DFT results

When WHf₃Se₂Te₆ (P3m1) is calculated with rev-vdW-DF2, the unit cell volume is 330.9 Å³ and the number of formula units Z is 1.
We ran r²SCAN+U on RaSrBiFeO₆ (F4̄3m) and found that its unit cell volume (40 atoms) is 561.2 Å³.
We ran MACE-MPA-0 (machine-learned potential) on Ni₃SnIn₂ (P6̄m2) and found that its unit cell volume is 105.2 Å³ and its number of atoms in the cell is 6.
We ran r²SCAN on Ni₂Be₁₇ (R3̄m) and found that its unit cell volume (hexagonal axes, 57 atoms) is 469.7 Å³ and its volume per atom is 8.240 Å³.
When HfZrWSe6 (P312) is calculated with rev-vdW-DF2, the unit cell volume (Z = 1) is 206.7 Å³.
We ran r²SCAN+rVV10 on Li₅Ag₃Sn₄O₁₂ (C2/m) and found that its unit cell volume (48 atoms) is 554.4 Å³.
When Co₂Al (P3̄m1) is calculated with SevenNet-l3i5 (machine-learned potential), the unit cell volume is 69.05 Å³ and the number of formula units Z is 2.
We ran PET-OMat-S (machine-learned potential) on ZnO (P63mc) and found that its unit cell volume is 247.9 Å³ and its number of formula units Z is 10.
We ran r²SCAN on CeSmHo2N4 (P2/m) and found that its unit cell volume (8 atoms) is 121.8 Å³ and its volume per atom is 15.22 Å³.
We ran PET-OMat-S (machine-learned potential) on Ti₂TaSn (P4/mmm) and found that its unit cell volume (Z = 1) is 73.26 Å³ and its volume per atom is 18.31 Å³.
We ran r²SCAN on ZrNF (F-43m) and found that its unit cell volume (Z = 4) is 139.1 Å³.
We ran r²SCAN on Sn₈GaN₄ (I4/m) and found that its unit cell volume (Z = 2) is 532.1 Å³.
We ran GFN1-xTB (tight binding) on ZrTi3O8 (P-4m2) and found that its unit cell volume is 131.5 Å³ and its number of formula units Z is 1.
When CsCdSb (P63/mmc) is calculated with GGA-PBEsol, the unit cell volume is 234.7 Å³ and the number of formula units Z is 2.
We ran r²SCAN on Li₂BaSiSe₄ (I4̄2m) and found that its unit cell volume is 404.6 Å³ and its number of atoms in the cell is 16.
We ran r²SCAN on Zn₂V₂O₇ (P2₁/c) and found that its unit cell volume is 514.8 Å³ and its number of atoms in the cell is 44.
When K₃Au₃H₄F₂ (Cm) is calculated with r²SCAN, the unit cell volume is 507.9 Å³ and the number of atoms in the cell is 24.
We ran PET-OMat-S (machine-learned potential) on Fe3NiB2 (Cmcm) and found that its unit cell volume is 215.1 Å³ and its number of atoms in the cell is 24.
We ran PET-OMat-S (machine-learned potential) on CdSnPSb (R3m) and found that its unit cell volume (hexagonal axes, 12 atoms) is 375.4 Å³.
We ran GGA-PBEsol on LiMgRhH₆ (F4̄3m) and found that its unit cell volume is 278.0 Å³ and its number of formula units Z is 4.
We ran r²SCAN on Ba₂AgScO₄ (P4/mmm) and found that its unit cell volume is 142.8 Å³ and its number of atoms in the cell is 8.
We ran r²SCAN+rVV10 on anorpiment (As2S3) (P-1) and found that its unit cell volume (20 atoms) is 493.8 Å³.
When NaAlVO4 (Cmc21) is calculated with GGA-PBEsol, the unit cell volume is 262.4 Å³ and the number of formula units Z is 4.
When Mg2PtO4 (Imma) is calculated with r²SCAN, the unit cell volume is 309.7 Å³ and the number of atoms in the cell is 28.
We ran HSE on Sn₃Pb₃S₂Te₄ (Pm) and found that its unit cell volume (12 atoms) is 374.1 Å³.
When La₂I₅ (P2₁/m) is calculated with r²SCAN+rVV10, the unit cell volume is 560.1 Å³, the number of atoms in the cell is 14 and the volume per atom is 40.01 Å³.
We ran GGA-PBEsol on KAlF4 (P4/mbm) and found that its unit cell volume (12 atoms) is 157.4 Å³.
We ran rev-vdW-DF2 on W3ReS5Se3 (P3m1) and found that its unit cell volume (12 atoms) is 225.7 Å³.
When MoO₂ (I4/m) is calculated with PET-OMat-S (machine-learned potential), the unit cell volume is 361.0 Å³, the number of atoms in the cell is 24 and the volume per atom is 15.04 Å³.
When Sr₂RhSe₃F (Pnma) is calculated with r²SCAN, the unit cell volume (28 atoms) is 631.4 Å³.
We ran HSE on Rb₂In₂PbSn (P4mm) and found that its unit cell volume (Z = 1) is 221.4 Å³.
We ran r²SCAN on Pt₃Cu (R3̄m) and found that its unit cell volume (hexagonal axes) is 173.8 Å³ and its number of atoms in the cell is 12.